Crystal, Symmetry, Case, Functional, DMFT band gap in the paramagnetic phase [eV], Maximum single-axis long-lived local moment of the paramagnetic phase from DMFT [μ_B], Maximum instantaneous local moment along a single axis (DMFT) [μ_B]
CrO4Sc, I41/amd, "double counting: following, bands: r2scan, kelvin: 600", "r²SCAN+DMFT at 600 K, paramagnetic", 0.0, 0.88, 1.78